First-principles data

Within MACE-MPA-0 (machine-learned potential), AgZnPd$_{10}$ in C2/m, No. 12 is found to have a volume of the unit cell of 373.4 Å³ and a number of formula units Z of 2.

Pd$_6$As$_2$P in C2/m, No. 12 was studied in r2SCAN meta-GGA, where its unit-cell volume (18 atoms) equals 283.5 Å³ and its volume per atom equals 15.75 Å³.